First-principles data

compound	space group	system	theory	remark	result
tetragonal LaScS$_{2}$	P4/mmm, #123	-	r²SCAN	-	atomic volume 22.3 A^3/atom
monoclinic BiIn$_{3}$Te$_{6}$	P2$_{1}$/m, #11	indium self-interstitial	r²SCAN+rVV10 with HSE06 band edges	-	E(1+/0) - E$_{VBM}$ 0.24 eV; E$_{CBM}$ - E(1+/0) 0.00 eV
orthorhombic VFe$_{2}$AlB$_{4}$	Pmmm, #47	-	r²SCAN	-	density of states at the Fermi energy 0.21 per eV per atom
RuCu	P-3m1	-	r²SCAN	-	mass per unit volume 10.75 g/cm3; decomposition energy ΔE$_{d}$ (compound minus competing phases) 37 meV atom⁻¹; cohesive energy per atom 5.06 eV/atom; D(E$_{F}$) 0.54 per eV per atom
monoclinic Y$_{6}$As$_{3}$TeS$_{2}$	C2/m, #12	neutral missing sulfur atom, 36-atom simulation cell	SOGGA	-	mean density of states in a window of roughly ±0.4 eV centred on E$_{F}$ 0.356 states/eV per atom
LiYSiO4	P21/c	electrons	HSE06+SOC	-	Seebeck coefficient α for a doping density of 1e+18/cm³ at 900 K -566 μV K⁻¹; Seebeck coefficient α for a doping density of 1e+19/cm³ at 900 K -369 μV K⁻¹; Seebeck coefficient α for a doping density of 1e+20/cm³ at 900 K -182 μV K⁻¹
monoclinic Sr$_{2}$Au$_{2}$Bi$_{3}$	C2/m, #12	-	r²SCAN+rVV10	-	L* value 79; color coordinate a* 1; CIELAB b* 3; chroma C* 3
orthorhombic ordered Rb$_{0.5}$K$_{0.5}$Fe$_{2}$S$_{3}$	Amm2, #38	-	r²SCAN	-	density of states effective mass for electrons 15 m0; effective density of states for electrons at T = 300 K 1.5e+21 cm^-3; E(next same-spin CB) − E(lowest CB) 0.00 eV; hole effective mass 7.8 m0; DOS effective mass m*$_{DOS}$ (holes) 9.2 m0; N$_{v}$ at 300 K 7e+20 cm^-3
orthorhombic Sr$_{2}$CaP$_{2}$	Ibam, #72	-	r²SCAN+rVV10	-	energy above the hull (EAH) 49 meV atom⁻¹; cohesive energy per atom 3.90 eV/atom; mass per unit volume 3.09 g/cm3
tetragonal CoIrPt$_{6}$	I4/mmm, #139	-	r²SCAN	-	atomic volume 14.7 A^3/atom
tetragonal RuPd$_{3}$In$_{4}$	P4/mmm, #123	-	r²SCAN	-	5p-projected electron count per In site in the occupied bands 2.0; mean energy of the filled indium 5p states measured from the Fermi level -3.90 eV
orthorhombic Ca$_{2}$Pd$_{3}$Sn$_{5}$	Cmc2$_{1}$, #36	-	r²SCAN	-	NN Pd–Sn separation 2.66 Å; NN Ca–Pd separation 2.93 Å; NN Ca–Sn separation 3.20 Å
La2Rh3CuSn4	P-4m2	-	r²SCAN	-	plasma frequency ω$_{p}$ 4.24 eV; square root of the mean-square Fermi velocity 4.83 ×10⁵ m/s; ρ·λ 13.8 ×10⁻¹⁶ Ω m²; lowest plasma frequency ω$_{p}$ 2.74 eV; ħω_p (max) 4.82 eV; ρλ product along the best axis 10.8 ×10⁻¹⁶ Ω m²
orthorhombic TiFe$_{5}$	Cmmm, #65	-	r²SCAN	-	average interband ε₂ between 800 and 2500 nm 32
monoclinic Y$_{3}$CuGa$_{3}$	C2/m, #12	-	r²SCAN	-	C$_{abs}$/V of a small sphere in water (400–700 nm) 21 μm²/μm³; C$_{abs}$/V of a small sphere in water (700–1350 nm) 6.3 μm²/μm³
cubic Rh$_{2}$MnSi	Fm$\bar{3}$m, #225	-	r²SCAN	-	modulus of rigidity 73 GPa
triclinic FeSbO$_{2}$Cl	P1, #1	-	r²SCAN+U+rVV10	-	density of states effective mass for electrons 4.7 m0; effective density of states for electrons at T = 300 K 2.6e+20 cm^-3; E(next same-spin CB) − E(lowest CB) 0.05 eV; hole effective mass 4.6 m0; DOS effective mass m*$_{DOS}$ (holes) 5.5 m0; N$_{v}$ at 300 K 3.3e+20 cm^-3
trigonal SnCdTe$_{2}$	P3m1, #156	-	r²SCAN+rVV10	without LO-TO splitting	top zone-centre optical mode 175 cm^-1
tetragonal ordered Hg$_{0.75}$Zn$_{0.25}$Te (110) surface	I$\bar{4}$2m, #121	-	r²SCAN+rVV10	-	surface energy 0.30 J m⁻²
monoclinic Si$_{2}$PoSe$_{3}$	Cm, #8	-	r²SCAN+rVV10	-	electron effective mass at 24° from the normal to the ab plane 0.38 m0; effective mass of electrons at an angle of 4° to [10$\bar{1}$] 0.61 m0; m$_{e}$* along b 1.1 m0
zircon (ZrSiO$_{4}$)	-	fluorine dopant on an oxygen site paired with a nitrogen dopant on an oxygen site	r²SCAN	the host may rearrange around F_O–N_O(-2); the host may rearrange around F_O(-1)	pair binding energy ((F$_{O}$-N$_{O}$)′′ formed from F$_{O}$′ + N$_{O}$′, isolated defects minus complex) -0.18 eV
CaYbH2Cl2	P4mm	-	r²SCAN	-	lattice vibrational free energy at 50 K 78 meV atom⁻¹; lattice vibrational free energy at 100 K 75 meV atom⁻¹; lattice vibrational free energy at 200 K 61 meV atom⁻¹; lattice vibrational free energy at 298 K 39 meV atom⁻¹; lattice vibrational free energy at 600 K -61 meV atom⁻¹; lattice vibrational free energy at 1000 K -245 meV atom⁻¹
tetragonal Ni$_{4}$InSn$_{2}$Sb	I4/mmm, #139	-	SOGGA11	-	mean density of states in a window of roughly ±0.2 eV centred on E$_{F}$ 0.713 states/eV per atom
orthorhombic MgScRhO$_{4}$	Imma, #74	-	r²SCAN+SOC	-	relaxation-time-normalized electrical conductivity of the undoped crystal at 900 K 0.0014 ×10¹⁸ per Ω m s